## pure Ni3Ga7
DFT (r2SCAN) results
volume change relative to the constituent elements: -11.9 %
formation enthalpy: -296 kJ/mol
energy above competing phases: 13 kJ/mol
Young's modulus (Y): 182 GPa
bulk modulus (K): 119 GPa
shear modulus (μ): 73 GPa

## cobalt boride Co2B (I4/mcm), under 7.5 GPa pressure
PBEsol+DMFT results
coefficient of the T-linear term in the electronic heat capacity: 31.38 mJ/(mol K²)
experimental value: Co2B (I4/mcm) at ambient pressure: Sommerfeld coefficient = 13.401 mJ/(mol K²)

## L12 TiPt3
PBEsol+DMFT results
coefficient of the T-linear term in the electronic heat capacity: 2.984 mJ/(mol K²)

## Al3BC (P6_3cm)
r2SCAN, harmonic results
edge wavenumber ratio ν_high/ν_low for the first gap in the r2SCAN lattice vibration spectrum (1 in the absence of a gap): 1.02
vibrational zero-point energy at the r²SCAN level: 83.4 meV/atom
lattice vibrational entropy (r2SCAN, T = 298 K): 65.0 J/(mol K)